DFT results

- Al (space group Fm-3m): PBEsol conventional cell volume (4 atoms) 64.88 Å³
- Ni2MgSn (space group Fm-3m): SevenNet-l3i5 (machine-learned potential) unit-cell volume (Z = 4) 233.6 Å³
- HfRu3N4 (space group C2/m): PBEsol cell volume 161.1 Å³, number of atoms in the cell 16, volume per atom 10.07 Å³
- CsScF4 (space group P4/mbm): r2SCAN+rVV10 cell volume (Z = 2) 208.9 Å³, volume per atom 17.41 Å³
- ZrI2 (space group P-3m1): r2SCAN+D3 unit cell volume 93.48 Å³, number of atoms in the cell 3
- tetragonal BiW$_5$Nb$_4$ (space group P4/m): r²SCAN volume of the conventional unit cell (Z = 1) 174.5 Å³
- tetragonal Al$_2$CuTi (space group P4/mmm): MACE-MPA-0 (machine-learned potential) (remark: doubtful: it relaxed to a cell whose proportions differ from the given one's by over 8%) cell volume V (Z = 1) 58.19 Å³
- NaPb2BiSe4 (space group P2/m): r2SCAN+rVV10 unit cell volume 218.8 Å³, number of atoms in the cell 8
- Ba3NiSb2O9 (space group P63mc): B3LYP cell volume (30 atoms) 431.7 Å³, volume per atom 14.39 Å³
- BaPb2Sn3O9 (space group P4/mmm): SevenNet-l3i5 (machine-learned potential) unit-cell volume 214.1 Å³, number of atoms in the cell 15
- monoclinic Bi$_3$CaS$_6$ (space group P2$_1$/m): r2SCAN+rVV10 volume of the unit cell (20 atoms) 501.8 Å³
- orthorhombic TiS$_3$ (space group Cmcm): LDA unit-cell volume (16 atoms) 279.0 Å³
- ZrSnS4 (space group C2/c): PET-OMat-S+D3(BJ) (machine-learned potential) unit cell volume 537.0 Å³, number of formula units Z 4, volume per atom 22.37 Å³
- cubic InTl$_2$LiCl$_6$ (space group Fm$\bar{3}$m): r2SCAN+rVV10 volume of the unit cell 995.6 Å³, number of formula units Z 4
- MgFeNi2C (space group P4/mmm): MACE-MPA-0 (machine-learned potential) unit-cell volume 55.73 Å³, number of atoms in the cell 5
- cubic WLaBaKO$_6$ (space group F$\bar{4}$3m): r²SCAN unit cell volume 634.0 Å³, number of formula units Z 4, volume per atom 15.85 Å³
- tetragonal Rh$_2$Ru$_3$Si$_5$ (space group P4/mmm): r²SCAN unit cell volume 125.6 Å³, number of atoms in the cell 10
- KRb3Sr4BiAs3 (space group I4mm): HSE06 unit cell volume (Z = 2) 1000 Å³
- tetragonal SnHf$_2$Mg (space group P4/mmm): revTPSS conventional cell volume (4 atoms) 82.92 Å³
- monoclinic Zn$_2$Au$_5$Cu$_2$ (space group C2/m): r²SCAN unit cell volume 286.0 Å³, number of atoms in the cell 18
- TaS2 (space group R-3m): PBE+D3(BJ) conventional cell volume (hexagonal axes) 171.1 Å³, number of atoms in the cell 9, volume per atom 19.01 Å³
- rhombohedral Au$_2$Pd$_3$Ca (space group R$\bar{3}$m): PET-OMat-S (machine-learned potential) cell volume V (hexagonal axes, 36 atoms) 637.3 Å³
- rhombohedral SnAl$_2$SrO$_6$ (space group R32): PBE unit cell volume (hexagonal axes, 30 atoms) 323.2 Å³
- ScZrCoZn (space group P4mm): HSE06 cell volume V (Z = 1) 71.23 Å³, volume per atom 17.81 Å³
- NaAgC2N2 (space group R-3m): r²SCAN volume of the unit cell (hexagonal axes, 18 atoms) 309.9 Å³
- monoclinic AsSeCl (space group C2/m): rVV10 unit cell volume (12 atoms) 304.0 Å³, volume per atom 25.33 Å³
- hexagonal Ba$_3$SeTe$_2$ (space group P$\bar{6}$m2): PBE unit cell volume (Z = 1) 251.6 Å³
- Hg2SeTe (space group Pmn21): r²SCAN cell volume 260.1 Å³, number of formula units Z 2
- tetragonal Nb$_4$SiSb$_2$ (space group I4/mcm): r²SCAN volume of the conventional unit cell 537.3 Å³, number of atoms in the cell 28
- perovskite NiKF$_3$ (space group Pm$\bar{3}$m): BEEF-vdW cell volume V 69.50 Å³, number of formula units Z 1
- Mn (space group Fm-3m): PBE (remark: doubtful) volume of the conventional unit cell 42.95 Å³, number of atoms in the cell 4
- Be2HgSeTe3Zn (space group Pmm2): r²SCAN conventional cell volume 204.0 Å³, number of formula units Z 1